Simulation summary

* In4AlP4Sb [#44]: r2SCAN unit-cell volume 524.8 Å³, number of formula units Z 2, volume per atom 26.24 Å³
* Mg2Pd3Ga [P-3m1]: PBEsol unit-cell volume 89.71 Å³, number of atoms in the cell 6
* Pt3Ge5 [#6]: r2SCAN unit-cell volume 710.8 Å³, number of formula units Z 5, volume per atom 17.77 Å³
* Y3Sb2S [#164]: PBEsol unit-cell volume (6 atoms) 154.3 Å³
* Rb2BaMo2O8 [#166]: r²SCAN+rVV10 unit-cell volume (hexagonal axes, 39 atoms) 689.1 Å³
* Rb2ZrI6 [#225]: r2SCAN unit-cell volume 1596 Å³, number of atoms in the cell 36, volume per atom 44.32 Å³
* CrMg3 [#139]: r2SCAN unit-cell volume (16 atoms) 330.5 Å³, volume per atom 20.66 Å³
* Mn3Fe3Si2P [#189]: PBE unit-cell volume (Z = 1) 106.1 Å³, volume per atom 11.79 Å³
* MnFe3Cr2(PO4)6 [#1]: r²SCAN+U unit-cell volume (36 atoms) 421.6 Å³
* lonsdaleite elemental silicon: PBEsol unit-cell volume (4 atoms) 80.20 Å³, volume per atom 20.05 Å³
* Ba2SrAg [#62]: r²SCAN+rVV10 unit-cell volume (16 atoms) 741.2 Å³
* CrB-type nickel monoboride: r2SCAN unit-cell volume 63.17 Å³, number of formula units Z 4
* Mg2Hg2Se3Te [#160]: PBEsol unit-cell volume (hexagonal axes) 697.3 Å³, number of formula units Z 3
* VRu2WN4 [P3m1]: PET-OMat-S (machine-learned potential) unit-cell volume 78.85 Å³, number of atoms in the cell 8
* Mg4SrEr [#119]: PBEsol unit-cell volume 338.9 Å³, number of atoms in the cell 12
* In4PAsSb2 [#121]: LDA unit-cell volume 477.4 Å³, number of atoms in the cell 16
* Cs2CoO3 [#63]: r2SCAN unit-cell volume 535.7 Å³, number of atoms in the cell 24
* KVMoF6 [Pmmm]: r²SCAN+rVV10 unit-cell volume 137.2 Å³, number of atoms in the cell 9
* Ga2GeTe2 [#160]: HSE06+D3 unit-cell volume (hexagonal axes) 821.1 Å³, number of formula units Z 6
* Zr4HfO10 [#166]: SevenNet-l3i5 (machine-learned potential) unit-cell volume (hexagonal axes) 507.7 Å³, number of formula units Z 3
* Nb3CN2 [#187]: PBE unit-cell volume (6 atoms) 66.73 Å³
* CoSb2O3Br2 [P-1]: r²SCAN+rVV10 (remark: not the ground state) unit-cell volume 322.9 Å³, number of atoms in the cell 16
* TiIn [P21/m]: PBEsol (remark: doubtful: it relaxed to a cell whose proportions differ from the given one's by over 8%) unit-cell volume (4 atoms) 74.47 Å³
* Mg2PtZn [#225]: PET-MAD-S 1.6 (machine-learned potential) unit-cell volume 256.7 Å³, number of formula units Z 4